With r2SCAN+rVV10 with HSE06 band edges, we obtain for GeS(001) covered by Mg2Si(110) a valence band offset of Mg2Si with respect to GeS of 1.07 eV and a conduction band offset of Mg2Si with respect to GeS of -0.0783 eV.
With r2SCAN+rVV10 with HSE06 band edges, we obtain for InGaP2(100) [zincblende (110)] covered by NaCl(100), coincidence cell 2 a valence band offset of NaCl with respect to InGaP2 of -3.47 eV and a conduction band offset of NaCl with respect to InGaP2 of 1.44 eV.